Computed values

r2SCAN predicts that the Ta-Mo-Mn compound Ta3MoMn8 in P3m1 has an average partial charge on tantalum by Bader partitioning of 0.65 e, an average partial charge on molybdenum by Bader partitioning of -0.08 e and an average partial charge on manganese by Bader partitioning of -0.23 e.
r2SCAN predicts that Be4H7Cl in Pmn21 has an average partial charge on beryllium by Bader partitioning of 1.67 e, an average partial charge on hydrogen by Bader partitioning of -0.83 e and an average partial charge on chlorine by Bader partitioning of -0.87 e.
r2SCAN predicts that the Sc-Zr-Sn compound ScZr2Sn2 in P4/mbm has an average partial charge on scandium by Bader partitioning of 1.36 e, an average partial charge on zirconium by Bader partitioning of 1.03 e and an average partial charge on tin by Bader partitioning of -1.71 e.
r2SCAN gives the Y-Cu-Zn compound Y3Cu2Zn7 in R-3m an average partial charge on yttrium by Bader partitioning of 1.55 e, an average partial charge on copper by Bader partitioning of -0.44 e and an average partial charge on zinc by Bader partitioning of -0.54 e.
r²SCAN+U gives NaPuP2O8 in C2/m an average partial charge on sodium by Bader partitioning of 0.92 e, an average partial charge on plutonium by Bader partitioning of 2.79 e, an average partial charge on phosphorus by Bader partitioning of 3.86 e and an average partial charge on oxygen by Bader partitioning of -1.43 e.
r2SCAN gives yttrium gold sulfide (Y4AuS3) in Cmmm an average partial charge on yttrium by Bader partitioning of 1.77 e, an average partial charge on gold by Bader partitioning of -2.12 e and an average partial charge on sulfur by Bader partitioning of -1.65 e.
r²SCAN+rVV10 predicts that C26H10F2N4Se2 in P-1 has an average partial charge on carbon by Bader partitioning of 0.17 e, an average partial charge on hydrogen by Bader partitioning of 0.10 e, an average partial charge on nitrogen by Bader partitioning of -1.23 e, an average partial charge on selenium by Bader partitioning of 0.45 e and an average partial charge on fluorine by Bader partitioning of -0.68 e.
r²SCAN+rVV10 predicts that OF2 in Pnma has an average partial charge on oxygen by Bader partitioning of 0.27 e and an average partial charge on fluorine by Bader partitioning of -0.13 e.
r2SCAN gives the Ti-W compound TiW2 in Fmmm an average partial charge on titanium by Bader partitioning of 1.02 e and an average partial charge on tungsten by Bader partitioning of -0.51 e.
r2SCAN gives the Cu-Au-Sn compound Cu2Au8Sn in C2/m an average partial charge on copper by Bader partitioning of 0.42 e, an average partial charge on gold by Bader partitioning of -0.21 e and an average partial charge on tin by Bader partitioning of 0.87 e.
r2SCAN predicts that the Sr-Co-Al compound SrCo4Al8 in I4/mmm has an average partial charge on strontium by Bader partitioning of 1.18 e, an average partial charge on cobalt by Bader partitioning of -1.84 e and an average partial charge on aluminum by Bader partitioning of 0.77 e.
r2SCAN predicts that palladium silicide (Pd5Si) in C2/m has an average partial charge on palladium by Bader partitioning of -0.20 e and an average partial charge on silicon by Bader partitioning of 1.01 e.